Simulation summary

BaMgHgSb2 in Pnma, temperature: 600, bands: hse06, carriers: holes, doping: 19 / AMSET without the carriers' screening of phonons (r2SCAN's bands fitted to HSE06's, with spin-orbit coupling) / Seebeck coefficient with 10¹⁹ holes per cm³ at 600 K by AMSET: 328 μV/K / peak power factor with holes at 600 K by AMSET: 7.0 μW/(cm K²) / peak power factor with holes at 600 K by AMSET along the best axis: 12.4 μW/(cm K²) / ratio of the best axis's peak power factor with holes at 600 K by AMSET to the worst axis's at that doping: 6.9 / peak figure of merit with holes at 600 K for an assumed lattice: 0.28